Stillinger-Weber (force field) run on Cd₅ZnS₆ in P3m1, trigonal finished: unit cell volume = 286.6 Å³, number of atoms in the cell = 12
SevenNet-0 (machine-learned potential) run on CsMnH₃ in Pm3̄m, cubic finished: unit cell volume = 68.17 Å³, number of atoms in the cell = 5
PBEsol run on Pb₆S₂TeSe₃ in Cm, monoclinic finished: unit cell volume = 678.0 Å³, number of formula units Z = 2
PET-OMat-S (machine-learned potential) run on LaCuSnS₃ in Ama2, orthorhombic finished: unit cell volume (24 atoms) = 586.9 Å³
revPBE run on Ti₆AlSiC₄ in P6̄m2, hexagonal finished: unit cell volume (Z = 1) = 151.3 Å³, volume per atom = 12.61 Å³
r2SCAN run on Y₂S₂Te in P3̄m1, trigonal finished: unit cell volume (Z = 1) = 133.2 Å³
PBE run on Fe3Pb in Fm-3m finished: unit cell volume (Z = 4) = 232.1 Å³
vdW-DF3-opt2 run on ScPt₂Hg in P4/mmm, tetragonal finished: unit cell volume (Z = 1) = 69.01 Å³
r2SCAN run on La₂PdGe₆ in Cm, monoclinic finished: unit cell volume = 401.8 Å³, number of formula units Z = 2
PBE+D3(BJ) run on Al₂PAs in Pmn2₁, orthorhombic finished: unit cell volume = 172.1 Å³, number of atoms in the cell = 8
r2SCAN+rVV10 run on NdDyH₂I₄ in P6̄m2, hexagonal finished: unit cell volume = 219.0 Å³, number of atoms in the cell = 8, volume per atom = 27.38 Å³
PBEsol run on SrZn₂AlSi in C2, monoclinic finished: unit cell volume = 191.0 Å³, number of atoms in the cell = 10, volume per atom = 19.10 Å³
PBEsol run on Ti₂TaNbSi₈ in C222, orthorhombic finished: unit cell volume = 337.8 Å³, number of formula units Z = 2, volume per atom = 14.08 Å³
PBE run on Be2Cd2HgSe5 in P3m1 finished: unit cell volume = 495.0 Å³, number of atoms in the cell = 20, volume per atom = 24.75 Å³
r2SCAN run on Hg₅SSeTe₃ in R3m, rhombohedral finished: unit cell volume (hexagonal axes) = 970.8 Å³, number of atoms in the cell = 30
r2SCAN+rVV10 run on KAuSe2 in P4/mbm finished: unit cell volume = 215.0 Å³, number of formula units Z = 2, volume per atom = 26.88 Å³
r2SCAN run on Tl₂AgCuS₂ in Pccm, orthorhombic finished: unit cell volume = 271.8 Å³, number of atoms in the cell = 12
r2SCAN run on Au₄InGaSn₂ in Imma, orthorhombic finished: unit cell volume = 705.0 Å³, number of atoms in the cell = 32
r2SCAN run on Pd₃InC in Pm3̄m, cubic finished: unit cell volume = 72.70 Å³, number of formula units Z = 1
AM05 run on LaAu2Zn2B in P4/mmm finished: unit cell volume = 105.9 Å³, number of formula units Z = 1
PBEsol run on CaSrHf2O6 in P4/mmm finished: unit cell volume = 135.7 Å³, number of formula units Z = 1, volume per atom = 13.57 Å³
LDA run on Y₄As₂S₃ in P6̄m2, hexagonal finished: unit cell volume = 216.2 Å³, number of atoms in the cell = 9
r2SCAN run on Mg2Y2AgAu3 in I4mm finished: unit cell volume (Z = 2) = 328.9 Å³
GFN1-xTB (tight binding) run on SiSn in P3m1, trigonal finished: unit cell volume = 163.4 Å³, number of atoms in the cell = 6, volume per atom = 27.24 Å³